InGa3PSb3 (Amm2, No. 38) by PBEsol => formation energy per atom -0.13 eV/atom
Y2RuZn2 (C2/m) by r2SCAN => formation energy per atom -0.37 eV/atom